At the HSE06 hybrid DFT level, aluminum substituting for zinc adjacent to hydrogen in an interstitial position (Al_Zn–H_i) in ZnTe (remark: shallow levels aren't counted) shows a most positive stable net charge of 2 e and a min. stable charge state of 0 e.

According to HSE06 hybrid DFT, boron substituting for silicon adjacent to boron substituting for silicon (B_Si–B_Si) in β-Si3N4 (remark: the host may rearrange around B_Si–B_Si(+1); shallow levels aren't counted) has a most positive stable net charge of 1 e.

According to HSE06 hybrid DFT, chlorine substituting for selenium adjacent to hydrogen in an interstitial position (Cl_Se–H_i) in 2H-WSe2 (remark: shallow levels aren't counted) has a most positive stable net charge of 2 e and a min. stable charge state of -1 e.

At the HSE06 hybrid DFT level, boron substituting for silicon adjacent to a carbon-on-silicon antisite defect (B_Si–C_Si) in zinc blende SiC (remark: shallow levels aren't counted) shows a most positive stable net charge of 1 e and a min. stable charge state of -1 e.

At the HSE06 hybrid DFT level, Y on Ge's site next to interstitial H in alpha-quartz GeO2 [P3121] (remark: the host may rearrange around Y_Ge–H_i(+2); shallow levels aren't counted) shows a most positive stable net charge of 2 e.

At the HSE06 hybrid DFT level, carbon substituting for oxygen adjacent to hydrogen in an interstitial position (C_O–H_i) in bixbyite In2O3 (remark: C_O–H_i(+7) may not be converged; shallow levels aren't counted) shows a most positive stable net charge of 7 e.

According to HSE06 hybrid DFT, carbon substituting for arsenic adjacent to oxygen substituting for arsenic (C_As–O_As) in AlAs (remark: shallow levels aren't counted) has a most positive stable net charge of 0 e and a min. stable charge state of -2 e.

At the HSE06 hybrid DFT level, Mn on Ga's site next to S on N's site in wurtzite GaN [P63mc] (remark: shallow levels aren't counted) shows a most positive stable net charge of 2 e and a min. stable charge state of 0 e.